Calculated properties

| Compound | Symmetry | Case | Functional | Remark | Result |
|---|---|---|---|---|---|
| CaLa2Sc | R-3m | - | r²SCAN | - | E_coh per atom 3.41 eV atom⁻¹; D_calc 4.27 g/cc |
| monoclinic KLiMnAs2O6 | P21, monoclinic | - | r2SCANh | - | computed direct band gap 4.23 eV; computed band gap with SOC 4.18 eV; D_calc 3.27 g/cc; decomposition energy ΔEd (compound minus competing phases) 49 meV per atom |
| trigonal Sr2Bi2Te5 | P-3m1, trigonal | - | HSE06 | - | computed monolayer band gap 1.74 eV |
| c-In2O3 | - | point defect Li_In, defect on 24d at 0.28, 0, 0.25, under the growth conditions where it forms most easily | r2SCAN with HSE06 band edges | - | defect formation energy ΔHD,q (q = 0, EF = EV) 3.22 eV; defect formation energy ΔHD,q (q = -2, EF = EV) 6.50 eV |
| glassy Ge39Te39Sb22 | - | - | r2SCAN+rVV10 | a learned potential made the glass | material density 5.652 g/cc; E-modulus 30.398 GPa; mean coordination 3.083; average bond length 2.715 Å; energy of formation 0.085 eV atom⁻¹ |
| trigonal Ge3N4 | P31c, trigonal | point defect P_N, 6c position, (x, y, z) = (0.0, 0.68, 0.04) | HSE06 | - | (2+/0) level relative to the valence band maximum 0.72 eV; (2+/0) level's depth below the conduction band minimum 3.08 eV |
| K2TaCl4F2 | C2/m | - | r2SCAN+rVV10 | - | electron density-of-states effective mass 8.7 m₀; effective density of states at the conduction band edge at 300 K 6.4e+20 cm^-3; gap to the next-higher conduction band in the same spin channel 0.00 eV; mh 44 m₀; density-of-states mass md* for holes 21 m₀; valence band effective density of states Nv at 300 K 2.4e+21 cm^-3 |
| monoclinic EuAl3(BO3)4 | C2, monoclinic | 300 K | r²SCAN | - | median phonon MFP for thermal transport 7.4 nm; v_median of heat-carrying phonons 3.1 km s⁻¹; τ_median of heat-conducting phonons 2.3 ps |
| Sn2Nb2O7 | C2/m | - | HSE06 | - | computed minimum direct band gap 2.704 eV |
| orthorhombic ordered Ba0.25Ca0.75S | Cmmm, orthorhombic | - | r²SCAN | - | D_calc 3.124 g/cc; ⟨dNN⟩ 2.893 Å; length of lattice vector a 8.360 Å; b lattice parameter 11.79 Å; lattice constant c 4.160 Å; average distance between Ca and its 6 nearest neighbours 2.913 Å |
| tetragonal V2Fe3 | I4/mmm, tetragonal | - | r²SCAN | - | imaginary part of the dielectric constant due to interband transitions at 3 eV 26; imaginary part of the dielectric constant due to interband transitions at 5 eV 8.5 |
| cubic Laves phase ZrNi2 | - | - | TM | - | heat of formation -0.41 eV atom⁻¹ |